Q: What does r2SCAN+SOC give for tetragonal AlZn₃Pd₄ [I4/mmm]?
A: The cell volume (Z = 2) is 223.6 Å³.

Task: estimate the PET-MAD-S 1.6 (machine-learned potential) result for tetragonal InY₂La [P4/mmm].
Answer: volume of the conventional unit cell 125.2 Å³ and number of atoms in the cell 4